Calculated properties

Within HSE06, Hf in place of Ni at the interface of NiSi(100) on Si(111) (1.3×10¹⁴ per cm²) (remark: another sort of site lies lower; an idealized interface; the same calculation in r2SCAN failed its lab check) is found to have a barrier height for electrons (Φ_B,n) of 0.54 eV and a p-type Schottky barrier height of 0.61 eV.

Within r2SCAN with HSE06 band edges, a Ca contact on N-terminated diamond(110) (remark: this method failed its lab check) is found to have an n-type Schottky barrier height of 1.80 eV and a p-type Schottky barrier height of 3.49 eV.

KCuO2(010) contacted by TaAs2(20-1) was studied in r2SCAN+rVV10 with HSE06 band edges (remark: this method failed a lab check: a barrier's change between two metals on one substrate), where its n-type Schottky barrier height equals 1.66 eV and its p-type Schottky barrier height equals 1.28 eV.

Within HSE06, Bi_Ge substitutional impurity at the NiGe(001)∥Ge(001) interface (1.03×10¹⁴ per cm²) (remark: the Fermi level reaches a band edge; an idealized interface; the same calculation in r2SCAN failed its lab check) is found to have a barrier height for electrons (Φ_B,n) of 0.69 eV and a p-type Schottky barrier height of 0.05 eV.

monolayer InSe on VS2 was studied in r2SCAN+rVV10 with HSE06 band edges (remark: this method failed a lab check: a barrier's change between two contacts, against spectra), where its n-type Schottky barrier height equals 1.35 eV and its p-type Schottky barrier height equals 1.06 eV.

Within r2SCAN+rVV10 with HSE06 band edges, cubic ZnS(100) contacted by TaTe2(20-1) (remark: this method failed a lab check: a barrier's change between two metals on one substrate) is found to have an n-type Schottky barrier height of 2.55 eV and a p-type Schottky barrier height of 0.850 eV.

single-layer MoSSe (S side down) in contact with Sn(100) was studied in r2SCAN+rVV10 with HSE06 band edges (remark: this method failed a lab check: a barrier's change between two contacts, against spectra), where its n-type Schottky barrier height equals 0.367 eV and its p-type Schottky barrier height equals 1.58 eV.

Within r2SCAN+rVV10 with HSE06 band edges, YNbO4(010) contacted by Nb(110) (remark: this method failed a lab check: a barrier's change between two metals on one substrate) is found to have an n-type Schottky barrier height of 0.997 eV and a p-type Schottky barrier height of 4.19 eV.

an AuGa2 contact on BP(110) was studied in r2SCAN with HSE06 band edges (remark: this method failed a lab check: a barrier's change between two contacts on one III–V crystal; this method failed a lab check: a barrier's change between two nitrides or other such compounds on Si or Ge), where its n-type Schottky barrier height equals 1.49 eV and its p-type Schottky barrier height equals 0.46 eV.

BaMg2As2(0001) contacted by TiSi2(111) [Fddd] was studied in r2SCAN+rVV10 with HSE06 band edges (remark: this method failed a lab check: a barrier's change between two metals on one substrate), where its n-type Schottky barrier height equals 0.497 eV and its p-type Schottky barrier height equals 1.08 eV.

Re2P on 6H-SiC(0001) was studied in r2SCAN with HSE06 band edges (remark: this method failed its lab check), where its n-type Schottky barrier height equals 1.06 eV and its p-type Schottky barrier height equals 1.85 eV.

Within r2SCAN+rVV10 with HSE06 band edges, hexagonal GaN(10-10) contacted by Ta2AlC(0001) (remark: this method failed a lab check: a barrier's change between two metals on one substrate) is found to have an n-type Schottky barrier height of 1.04 eV and a p-type Schottky barrier height of 2.16 eV.